Within HSE, interstitial F in amorphous ZnSnO3 (mean over sites) (remark: this method failed its lab check; a learned potential made the glass; the carrier often lies away from the defect) is found to have an acceptor level (0/1-) above Ev of 1.06 eV and an acceptor level (0/1-) below Ec of 1.45 eV. Within HSE, a S self-interstitial (S_{i}) in orthorhombic CaB4S7 in #31 is found to have a double donor level (2+/1+) above Ev of 0.62 eV, a double donor level (2+/1+) below Ec of 3.16 eV, a donor level (1+/0) above Ev of 1.04 eV, a donor level (1+/0) below Ec of 2.73 eV, a transition level (0/2-) above Ev of 3.70 eV and a transition level (0/2-) below Ec of 0.07 eV. The Ba vacancy (VBa) in rhombohedral BaMg3(CO3)4 in #155 was studied in HSE (remark: further charges may be stable), where its double acceptor level (1-/2-) above Ev equals 0.91 eV and its double acceptor level (1-/2-) below Ec equals 5.90 eV. Within r²SCAN with HSE06 band edges, a Ca self-interstitial (Ca_{i}) in tetragonal Ca3BN3 in #123 (remark: further charges may be stable) is found to have a double donor level (2+/1+) above Ev of 1.23 eV and a double donor level (2+/1+) below Ec of 0.09 eV. Mo on V's site in brannerite-type CdV2O6 in C2/m was studied in HSE (remark: further charges may be stable), where its donor level (1+/0) above Ev equals 2.73 eV and its donor level (1+/0) below Ec equals 0.96 eV. A Sr–F defect pair (SrZr–FO) in baddeleyite (ZrO2) was studied in r²SCAN (remark: the host may rearrange around F_O–Sr_Zr(+1)), where its transition level (1+/1-) above Ev equals 0.29 eV. Bi vacancy in TlBiS2 in R-3m was studied in r²SCAN+rVV10 with HSE06 band edges (remark: further charges may be stable), where its transition level (1+/3-) above Ev equals 0.09 eV and its transition level (1+/3-) below Ec equals 0.75 eV. Within r²SCAN with HSE06 band edges, C replacing O (CO) in monoclinic LiPrO2 in #14 (atomic position 4e: 0.41, 0.24, 0.98) (remark: further charges may be stable; 4f levels left out) is found to have a transition level (4+/3+) above Ev of 2.19 eV, a transition level (4+/3+) below Ec of 2.77 eV, a triple donor level (3+/2+) above Ev of 2.42 eV, a triple donor level (3+/2+) below Ec of 2.54 eV, a transition level (2+/0) above Ev of 2.61 eV and a transition level (2+/0) below Ec of 2.35 eV.